compound, symmetry, method, result
cubic Li3Hg intermetallic, No. 225, r2SCAN meta-GGA, unit cell volume 275.2 Å³; number of atoms in the cell 16
orthorhombic Rb2SiAs2, No. 72, DFT (PBE), unit cell volume 669.6 Å³; number of formula units Z 4; volume per atom 33.48 Å³
rock-salt GeSe, Fm-3m, HSE06 hybrid DFT, unit cell volume 178.4 Å³; number of atoms in the cell 8; volume per atom 22.30 Å³
polar orthorhombic zirconium dioxide, -, rigid-ion Morse (force field), unit cell volume 137.0 Å³; number of formula units Z 4
orthorhombic gallium scandium nitride GaSc3N4, No. 65, PET-OMAD-S (machine-learned potential), unit cell volume 171.9 Å³; number of formula units Z 2; volume per atom 10.74 Å³
rhombohedral manganese iridium fluoride MnIrF6, No. 148, r2SCAN meta-GGA, unit cell volume (hexagonal axes) 299.0 Å³; number of atoms in the cell 24
rhombohedral Ga3BP4, No. 160, rVV10, unit cell volume (hexagonal axes) 450.5 Å³; number of atoms in the cell 24
tetragonal niobium oxide arsenate (NbAsO5), No. 85, r2SCAN meta-GGA, unit cell volume (14 atoms) 176.2 Å³; volume per atom 12.58 Å³
KZn2GaSe4, I-4, MACE-MPA-0 (machine-learned potential), unit cell volume 448.0 Å³; number of formula units Z 2
monoclinic HgPb2SnSeTe3, No. 6, DFT-LDA, unit cell volume 236.1 Å³; number of atoms in the cell 8; volume per atom 29.51 Å³
cubic cesium sodium rhodium fluoride Cs2NaRhF6, No. 225, DFT (PBEsol), unit cell volume 657.6 Å³; number of atoms in the cell 40
monoclinic magnesium zinc oxide MgZn4O5, No. 8, SevenNet-0 (machine-learned potential), unit cell volume 247.8 Å³; number of formula units Z 2; volume per atom 12.39 Å³
rhombohedral nickel indium selenide Ni3In2Se2, No. 166, r2SCAN meta-GGA, "unit cell volume (hexagonal axes, Z = 3) 360.0 Å³"
tetragonal magnesium beryllium hydride MgBeH4, No. 141, r2SCAN meta-GGA, unit cell volume (Z = 4) 196.8 Å³; volume per atom 8.200 Å³
tetragonal lithium silver chloride Li3AgCl4, No. 121, r2SCAN meta-GGA, unit cell volume (16 atoms) 349.3 Å³
orthorhombic AlGa2N2P, No. 44, DFT (PBEsol), unit cell volume 164.2 Å³; number of atoms in the cell 12